Calculated properties

When half-Heusler titanium cobalt antimonide is calculated with r²SCAN (remark: −0.90 eV on another face), the adsorption energy E_ads of H at the r2SCAN level is -1.14 eV.
When a (1 0 0)-oriented surface of gamma′-tetracobalt nitride is calculated with r²SCAN, the adsorption energy E_ads of H at the r2SCAN level is -0.79 eV.
We ran r²SCAN on tetragonal Zr6CN2 (P4_2/mnm, tetragonal) (slab: large) (remark: −1.55 eV and −1.24 eV on other faces) and found that its adsorption energy E_ads of H at the r2SCAN level is -1.10 eV.